DFT results

At the Boltzmann equation in PET-MAD, on a structure that the potential relaxed and DFT didn't, with Pt's mass set to 118.7 level, the calcium platinum oxide CaPtO3 in Cmcm (temperature: 300, mass of: Pt, mass: 118.7) shows a mean phonon thermal conductivity at room temperature from ML-potential Boltzmann transport with mass substitution on one element of 28.31 W/(m K), an average isotopically pure lattice thermal conductivity at room temperature (BTE, machine-learning potential, atomic mass of one element changed) of 28.81 W/(m K), a mean relative phonon linewidth at room temperature (BTE, machine-learning potential, one element's mass changed) of 0.68 %, a κC/(κP + κC) at room temperature (MLIP-based phonon BTE, mass substitution on one element) of 0.98 %, a four-phonon scattering fraction for heat-carrying phonons at room temperature (BTE, MLIP, one element's mass changed) of 5.4 % and a phonon MFP at 50% κL accumulation at room temperature from the MLIP-based BTE with the atomic mass of one element modified of 41.8 nm.
According to Boltzmann equation in PET-MAD, on a structure that the potential relaxed and DFT didn't, with Cu's mass set to 197, CaCu2SnO4 in C2/m (temperature: 300, mass of: Cu, mass: 197.0) has a mean phonon thermal conductivity at room temperature from ML-potential Boltzmann transport with mass substitution on one element of 13.63 W/(m K), a κL along the highest-κL direction with one element's mass modified (BTE, MLIP, 300 K) of 18.84 W/(m K), a Boltzmann-transport lattice thermal conductivity κl along the poorest-conducting direction at room temperature from a machine-learned force field after mass substitution on one element of 8.97 W/(m K), a ratio of κph along the most conductive direction to that along the least conductive at room temperature with one element assigned a different mass (Boltzmann transport, ML force field) of 2.10, an average isotopically pure lattice thermal conductivity at room temperature (BTE, machine-learning potential, atomic mass of one element changed) of 14.14 W/(m K) and a mean relative phonon linewidth at room temperature (BTE, machine-learning potential, one element's mass changed) of 1.60 %.